Simulation summary

LaHfSbO₆ [P2/c] / r2SCAN+rVV10 / unit-cell volume (Z = 4): 472.0 Å³
ZnTe [F-43m] / bond-order (force field) / volume of the unit cell: 219.1 Å³ / number of atoms in the cell: 8 / volume per atom: 27.39 Å³
GaAl₃As₂PSb [Cm] / GGA-PBEsol / volume of the conventional unit cell: 377.7 Å³ / number of formula units Z: 2
Ti₄NiAl [I422] / rMS-RPBEl / cell volume V: 192.8 Å³ / number of atoms in the cell: 12
AgAl₃As₂Se₂ [P4̄m2] / PET-OMAD-S (machine-learned potential) / unit cell volume: 187.9 Å³ / number of formula units Z: 1
LiHgCdInS4 [P-1] / HSE06+D3 / unit cell volume (Z = 2): 360.0 Å³
Ta₂V₃N₅ [P6̄m2] / r2SCAN meta-GGA / unit cell volume (Z = 1): 94.87 Å³
Hg2Zn3SSe4 [R3m] / r2SCAN meta-GGA / volume of the conventional unit cell (hexagonal axes, 30 atoms): 740.4 Å³ / volume per atom: 24.68 Å³
AlP2 [P6/mmm] / GGA-PBEsol / cell volume: 45.80 Å³ / number of formula units Z: 1 / volume per atom: 15.27 Å³
Li₃CrP₂O₈ [C2/m] / PBE+U / conventional cell volume: 276.1 Å³ / number of formula units Z: 2
PbOSe [P2₁3] / SevenNet-l3i5 (machine-learned potential) / volume of the unit cell (12 atoms): 246.7 Å³
KInO₂ [R3̄m] / r2SCAN meta-GGA / conventional cell volume (hexagonal axes): 173.8 Å³ / number of formula units Z: 3 / volume per atom: 14.48 Å³
YLuPBiO₈ [I4̄m2] / r2SCAN+D3(BJ) / unit cell volume (Z = 2): 323.8 Å³
Nb₂CrCu [Fm3̄m] / DFT-LDA / conventional cell volume: 228.1 Å³ / number of atoms in the cell: 16
Hf₂TaW₃ [R3̄m] / r2SCAN meta-GGA / unit-cell volume (hexagonal axes, Z = 3): 333.9 Å³
VZnGa2 [I-4m2] / r2SCAN meta-GGA / volume of the unit cell (8 atoms): 114.1 Å³ / volume per atom: 14.26 Å³
HfPt₂Si₂ [I4/mmm] / TM / conventional cell volume: 155.6 Å³ / number of atoms in the cell: 10
chalcopyrite AgGaS₂ / r2SCAN meta-GGA / volume of the conventional unit cell (16 atoms): 344.3 Å³
Ca2ZnO2ClBr [I4mm] / GGA-PBEsol / unit cell volume (14 atoms): 239.5 Å³
Y₃HfZn₄ [P4/mmm] / MACE-MPA-0 (machine-learned potential) / volume of the unit cell (8 atoms): 171.8 Å³ / volume per atom: 21.47 Å³
CoSiTe [P21/c] / r2SCAN+rVV10 / unit cell volume (12 atoms): 202.2 Å³
Ge-III / Tersoff (force field) / volume of the unit cell: 261.4 Å³ / number of atoms in the cell: 12 / volume per atom: 21.78 Å³
ScMgGe2 [Cmcm] / r2SCAN meta-GGA / cell volume: 312.3 Å³ / number of formula units Z: 4 / volume per atom: 19.52 Å³
Al4AsSb3 [I-42m] / DFT-LDA / unit cell volume: 428.0 Å³ / number of atoms in the cell: 16
wurtzite SiC / HSE06 hybrid DFT / unit cell volume: 41.07 Å³ / number of atoms in the cell: 4
Cd₇SSe₄Te₂ [R3̄m] / r2SCAN meta-GGA / volume of the conventional unit cell (hexagonal axes, 42 atoms): 1010 Å³ / volume per atom: 24.05 Å³
NiTe [R3m] / rVV10 / cell volume V (hexagonal axes, Z = 6): 263.3 Å³ / volume per atom: 21.94 Å³
Hf₄O [Pm3̄m] / r2SCAN+SOC / unit cell volume: 90.60 Å³ / number of atoms in the cell: 5
B₄P₃N [P4̄3m] / PET-OMat-S (machine-learned potential) / cell volume: 81.97 Å³ / number of atoms in the cell: 8
Ag3ScO3 [P-1] / r2SCAN meta-GGA / unit cell volume (70 atoms): 1028 Å³ / volume per atom: 14.69 Å³
NaLuTe₂ [R3̄m] / r2SCAN+rVV10 / unit-cell volume (hexagonal axes): 360.4 Å³ / number of atoms in the cell: 12
GdPdIn [P-62m] / r2SCAN meta-GGA / unit cell volume: 199.8 Å³ / number of atoms in the cell: 9 / volume per atom: 22.20 Å³